{"formula": "As2 Cs1 Ga1 Zn1", "sg": "C2/m", "xc": "r2SCAN+rVV10", "principal EFG component Vzz at the Cs site [×10²¹ V/m²]": 9.47, "asymmetry parameter of the electric field gradient at Cs": 0.38, "Cs NQCC (absolute value) [MHz]": 0.785, "max. NQR freq. (Cs) [MHz]": 0.166, "principal EFG component Vzz at the Zn site [×10²¹ V/m²]": 4.32, "asymmetry parameter of the electric field gradient at Zn": 0.40}
{"formula": "O12 Ra1 Sc2 Se4", "sg": "P1̄", "xc": "r2SCAN", "principal EFG component Vzz at the Ra site [×10²¹ V/m²]": -19.3, "asymmetry parameter of the electric field gradient at Ra": 0.81}
{"formula": "Al1 Rh2 Ta1", "sg": "I4/mmm", "xc": "r2SCAN", "principal EFG component Vzz at the Rh site [×10²¹ V/m²]": -4.11, "asymmetry parameter of the electric field gradient at Rh": 0.00, "principal EFG component Vzz at the Ta site [×10²¹ V/m²]": -1.72, "asymmetry parameter of the electric field gradient at Ta": 0.00, "Ta NQCC (absolute value) [MHz]": 132, "max. NQR freq. (Ta) [MHz]": 28.2}
{"formula": "Cl6 Ga1 In1 U1", "sg": "P3̄1c", "xc": "r2SCAN+U", "principal EFG component Vzz at the In site [×10²¹ V/m²]": 0.94, "asymmetry parameter of the electric field gradient at In": 0.00, "In NQCC (absolute value) [MHz]": 17.6, "max. NQR freq. (In) [MHz]": 2.94, "principal EFG component Vzz at the Ga site [×10²¹ V/m²]": 0.76, "asymmetry parameter of the electric field gradient at Ga": 0.00}